First-principles data

According to r²SCAN+U, orthorhombic manganese orthostannate (space group Imma) has a one-dimensional rms displacement of Mn atoms at 298 K of 0.082 Å, a one-dimensional rms displacement of Sn atoms at 298 K of 0.064 Å and a one-dimensional rms displacement of O atoms at 298 K of 0.079 Å.
According to r²SCAN shifted to the HSE06 gap, monoclinic KHfS$_2$F (space group P2$_1$/m) has a refractive index at 589 nm nearly normal to the bc plane of 1.98, a refractive index (589 nm, 7° from c) of 2.22 and a refractive index along the b axis at 589 nm of 2.55.
At the r²SCAN level, orthorhombic In$_3$GaAl$_2$As$_6$ (space group Pmm2) shows a V/N of 25.5 Å3/atom.
According to r²SCAN+U, tetragonal KVCl$_2$F (space group P4/mmm) has a V/N of 20.9 Å3/atom.
According to r²SCAN, SrLa2WO7 (space group P21/c) has a magnetization M of 0.00 Bohr magnetons per atom.
At the MACE-MPA-0 (machine-learned potential) level, trigonal LaScNi$_2$Sn$_2$ (space group P-3m1) (sheared by +1.5% between the [11-20] and [0001] axes) shows a strain energy of 0.586 meV per atom and a shear stress of 0.590 GPa.
According to r²SCAN+SOC, monoclinic In$_2$Ga$_3$P$_4$Sb (space group Cm) has a calculated electronic band gap of 0.87 eV.
At the r²SCAN level, kullerudite (nickel diselenide) (300 K) shows a phononic part of the thermal conductivity for heat flow along the crystallographic a axis of 9.8 W m-1 K-1, a lattice thermal conductivity κ$_l$ in the b direction of 10 W m-1 K-1 and a c-axis lattice thermal conductivity of 12 W m-1 K-1.
According to r²SCAN, SrIn2SnO6 (space group R3) has a nearest-neighbour Sn–O distance of 2.09 Å, a nearest-neighbour In–O distance of 2.11 Å and a nearest-neighbour Sr–O distance of 2.39 Å.
At the GGA-PBEsol level, tetragonal Np$_2$Rh$_2$Sn (space group P4/mbm) (uniaxial strain ε = +1% along [001]) shows a DOS within ~0.2 eV of E$_F$ of 2.717 states/eV per atom, a spin polarisation near the Fermi level of 78.61 %, a largest local magnetic moment (spin contribution) of 3.329 μ_B, a strain energy of 0.494 meV per atom and a longitudinal stress in uniaxial tension (+) or compression (−) of 0.626 GPa.
At the GGA-PBEsol level, Zr2AuAl2 (space group P4/mbm) (remark: without LO-TO splitting) shows a maximum zone-center phonon frequency (no LO-TO splitting) of 405 cm⁻¹.
According to r²SCAN+SOC, cubic Ag$_2$SnH$_6$ (space group Fm-3m) has a formation energy of 0.77 eV atom⁻¹.